Simulation summary

Calculations on La4PSe3 [I4/mmm] with r²SCAN+rVV10 yield a field gradient Vzz (P) of -1.35 ×10²¹ V/m² and a field gradient's asymmetry (P) of 0.00.
Calculations on a sheet of TiP2O6F2 [P-3] (2 layers) with r²SCAN+D3(BJ) yield a cleavage energy of 0.24 J/m².
With r²SCAN+rVV10, we obtain for C10H18BaN2O18 [C2/m] a hole mass (along c) of 1.4 m_e, a hole mass (along b) of 22 m_e and a hole mass (normal to the bc plane) of 28 m_e.
With r²SCAN, we obtain for Fe8Co3 [C2/m] a density of 8.19 g/cm³, an energy above competing phases of 1 meV/atom, a cohesive energy of 4.82 eV/atom and a states at Fermi level of 0.31 per eV per atom.